DFT results

According to DFT-r2SCAN, Ti3Rh5 (Pbam) has a shear modulus of 75.8 GPa, a Young's modulus of 204 GPa, a Poisson ratio of 0.35, a density of 9.52 g/cm³, a hydrostatic bulk modulus of 225 GPa and a universal anisotropy index of 0.58.

At the r2SCAN+rVV10 level, UHf3Se8 (C2/m) shows a computed band gap of 0.00 eV.